DFT results

At the DFT-r2SCAN level, LaNi₄In intermetallic (F4̄3m) shows a field gradient Vzz (La) of 0.00 ×10²¹ V/m², a field gradient Vzz (Ni) of -3.50 ×10²¹ V/m², a field gradient's asymmetry (Ni) of 0.00, a quadrupole coupling size (Ni) of 13.7 MHz, a highest NQR line (Ni) of 6.85 MHz and a field gradient Vzz (In) of 0.00 ×10²¹ V/m². At the DFT-r2SCAN level, uranium cobalt germanide (U₂CoGe₂) (C2/m) shows a shear modulus of 50 GPa and a Young's modulus of 128 GPa. At the DFT-r2SCAN level, Ba2IrAu (P21/m) shows an interband ε2 (3 eV) of 8.9 and an interband ε2 (5 eV) of 5.9. According to AM05, barium copper bismuth selenide (BaCuBiSe₃) (P2₁/m) (remark: doubtful: it includes the strain energy of another functional's geometry) has a formation energy of -0.9 eV/atom. According to DFT (LDA), MgIn2SnAs4 (I-42m) has an elastic constant C44 of 33.49 GPa, a Poisson's ratio (Hill average) of 0.308, a longitudinal speed of sound in a polycrystal of 4.199 km/s, a transverse speed of sound in a polycrystal of 2.212 km/s and an elastic Debye temperature of 243.9 K. According to DFT-r2SCAN, SrMg₅Ir₂ intermetallic (Immm) has a wavelength (dip in reflectance) of 430 nm and a reflectance (dip in reflectance) of 47 %. At the G0W0 from r2SCAN level, HfW₃ intermetallic (Immm) shows a lifetime of electrons at 2 eV by G0W0 of 13.5 fs, an inelastic mean free path of electrons at 2 eV by G0W0 of 7.6 nm, an inelastic mean free path of electrons at 5 eV by G0W0 of 1.1 nm, a lifetime of holes at 2 eV by G0W0 of 6.0 fs and an inelastic mean free path of holes at 2 eV by G0W0 of 1.9 nm. According to DFT-r2SCAN, Na₄Al₃Ge₃O₁₂Br (P4̄3n) has a static dielectric constant of 5. According to DFT-r2SCAN, U₂Pt₂Sn intermetallic (P4₂/mnm) has a mean Bader charge (U) of 1.60 e, a mean Bader charge (Pt) of -1.45 e and a mean Bader charge (Sn) of -0.29 e. According to DFT-r2SCAN, La4Mg3Ir2 (P2/m) has a shear modulus of 20.8 GPa, a Young's modulus of 53.6 GPa, a Poisson ratio of 0.29, a density of 6.66 g/cm³, a hydrostatic bulk modulus of 41.5 GPa and a universal anisotropy index of 0.35. According to LC-ωPBE, KAsSe₂ (Cc) (on the r2SCAN+rVV10 structure) has a computed band gap of 6.8 eV. According to r2SCAN+SOC, holes in Sr3WN4 (Pmn21) has a Seebeck coefficient at 300 K (doping 1e+18 per cm³) of 613 μV/K, a Seebeck coefficient at 300 K (doping 1e+19 per cm³) of 415 μV/K, a Seebeck coefficient at 300 K (doping 1e+20 per cm³) of 226 μV/K and a Seebeck coefficient at 300 K (doping 1e+21 per cm³) of 95 μV/K. According to DFT-r2SCAN, cobalt rhodium arsenide (CoRhAs) (F4̄3m) has an electrons per atom (filled shells, Co 3d) of 7.9, a band centre from the Fermi level (filled shells, Co 3d) of -1.74 eV, an electrons per atom (filled shells, Rh 4d) of 8.3, a band centre from the Fermi level (filled shells, Rh 4d) of -2.98 eV, an electrons per atom (filled shells, As 4s) of 1.5 and a band centre from the Fermi level (filled shells, As 4s) of -12.73 eV. According to DFT-r2SCAN, ZnGeO₃ (Amm2) has an energy above hull of 87 meV/atom, a cohesive energy of 4.46 eV/atom and a density of 4.35 g/cm³. At the r2SCAN+rVV10 level, Th(HPO₃)₂ (P3̄m1) shows a formation energy of -2.4 eV/atom. According to r2SCAN+U+rVV10, cesium cobalt chloride (CsCo₂Cl₆) (C2/m) has an electrons per atom (filled shells, Cs 5p) of 6.0, a band centre from the valence band top (filled shells, Cs 5p) of -6.37 eV, an electrons per atom (filled shells, Co 3d) of 7.2, a band centre from the valence band top (filled shells, Co 3d) of -3.18 eV, an electrons per atom (filled shells, Cl 3p) of 5.5 and a band centre from the valence band top (filled shells, Cl 3p) of -2.14 eV. According to DFT-r2SCAN, Zr₄MoIr₃ intermetallic (I4/mmm) has a formation energy of -0.8 eV/atom. According to DFT-r2SCAN, BaAuSn intermetallic (Imm2) (remark: doubtful: two programs disagree under PBEsol) has a volume of 29 Å³/atom. At the DFT-r2SCAN level, Mg3Pd (P63cm) shows a resistivity times mean free path along worst axis of 13.7 ×10⁻¹⁶ Ω m². According to HLE16, Mg2CdZn2Te5 (Imm2) has a hole mass (harmonic mean over directions) of 0.491 m_e. At the DFT-r2SCAN level, V₂RhPt₅ intermetallic (Amm2) shows a states at Fermi level with spin-orbit coupling of 0.96 per eV per atom and a cohesive energy with spin-orbit coupling of 5.51 eV/atom. According to DFT-r2SCAN, Ti₂WB₂C₂ (P6̄m2) has a computed band gap of 0.0 eV. According to HSE06+SOC, Al0.8125Ga0.1875N/Al0.375Ga0.625N on AlN(0001) has an electron barrier from the first layer into the second of -0.624 eV, a computed first layer's gap of 5.180 eV and a computed second layer's gap of 4.133 eV. According to DFT-r2SCAN, WCo2Ni (I4/mmm) has a bulk modulus of 217 GPa.